First-principles data

[DFT-HSE06] KNbCl6 (space group R-3), at 8 GPa: computed smallest direct gap = 3.170 eV
[r2SCAN+rVV10] Ti (0001) deposited on MgTi2O5 (001): smallest cross-interface atomic separation = 2.03 Å, interface dipole = 0.66 eV
[DFT-r2SCAN] NiPdGe (space group P-62m): magnitude of C_Q(Pd) = 47.7 MHz, highest Pd NQR frequency = 13.0 MHz
[DFT-r2SCAN] Zr12Zn3Al (space group P4/mmm): colour parameter L* = 81, CIELAB a* (+ red, − green) = 1, CIELAB yellow-blue coordinate b* = 4, metric chroma C*_ab = 4
[DFT-r2SCAN] Y2O2Se (space group P6_3/mmc): average Y Bader charge = 2.14 e, average O Bader charge = -1.45 e, average Se Bader charge = -1.38 e
[DFT-r2SCAN] WPd8 (space group I4/mmm): ρλ along the worst axis = 12.1 ×10⁻¹⁶ Ω m²
[DFT-r2SCAN] Nb4ZnInC2 (space group P-6m2): Nb 4d orbital occupancy per atom = 4.2, occupied Nb 4d band center relative to the Fermi level = -3.04 eV, Zn 3d orbital occupancy per atom = 9.9, occupied Zn 3d band center relative to the Fermi level = -6.93 eV, In 5s orbital occupancy per atom = 1.1, occupied In 5s band center relative to the Fermi level = -6.06 eV
[DFT-r2SCAN] NaBa2Ca2B3N6 (space group C2/m): enthalpy of formation = -1.2 eV atom⁻¹
[r2SCAN+rVV10] Ba4IrBr4 (space group C2/m): DOS at E_F = 0.37 per eV per atom
[DFT-r2SCAN] Zr6FeAg2 (space group P-62m): enthalpy of formation = 0.0 eV atom⁻¹
[r2SCAN+rVV10] RuO2 (100) deposited on Cr2AlC (0001): ideal work of separation = 4.70 J m⁻², smallest cross-interface atomic separation = 1.77 Å, ΔΦ (film relative to the substrate) = 1.41 eV
[DFT-HSE06] PuOF2 (space group C2/c): computed minimum direct energy gap = 2.77 eV
[WC] gamma′-Ni4N, (001) biaxial strain, ε = +1.2%: magnetization M = 0.3 μB per atom
[DFT-HSE06] Cu3SbTe4 (space group Pmm2), Amm2 order (remark: doubtful: it includes the strain energy of another functional's geometry): ΔE vs. I-42m order = 76.89 meV/atom
[Ziman's formula (on r2SCAN's electron-phonon coupling, with PBEsol's spin-orbit correction)] Ta8Ir (space group R-3), spin-orbit: if heavy: d ln ρ_e-ph/dT at room temperature (r2SCAN, SOC-corrected where applicable) = 0.355 % per K
[DFT-r2SCAN] ScRh3B4 (space group P6_3/m): Im ε_inter at ħω = 3 eV = 25, Im ε_inter at ħω = 5 eV = 9.4
[r2SCAN with HSE06's shift] amorphous Si0.91Mg0.09O0.588N0.882 (remark: a learned potential made the glass): computed optical band gap (Tauc) = 4.960 eV, RI at 633 nm = 1.838
[r2SCAN+rVV10] RbAgI4 (space group C2/m): convex hull distance ΔE_hull = 76 meV/atom, crystal binding energy relative to isolated atoms = 2.25 eV atom⁻¹, ρ = 4.57 g/cc, E_form (SOC) = -0.606 eV atom⁻¹
[DFT-r2SCAN] ordered PdSn0.5Ge0.5 (space group Pmc2_1): DOS at E_F = 0.27 per eV per atom
[DFT-HSE06] CoAgSn2 (space group P-3m1): V/N = 20 A^3/atom
[r2SCAN+rVV10] amorphous 58.7Ta2O5·33.3ZrO2·7.9SiO2 (remark: a learned potential made the glass): Cahill minimum lattice thermal conductivity at room temperature = 0.77 W/m-K, high-T Cahill-Watson-Pohl minimum thermal conductivity = 0.83 W/m-K, compressional wave velocity = 4.09 km/s, shear wave speed = 2.24 km/s
[DFT-HSE06] SrSi6N8 (space group Imm2), (010) slab, terminated by 2 N, with N beneath, from the bulk band edges: surface ionization potential = 6.7 eV
[r2SCAN+rVV10] Ga3HfBr7 (space group Cm): first-neighbor distance r(Hf–Br) = 2.57 Å, first-neighbor distance r(Ga–Br) = 2.59 Å
[DFT-r2SCAN] La2ScIr4As3 (space group P-4m2): Im ε_inter at ħω = 3 eV = 18, Im ε_inter at ħω = 5 eV = 11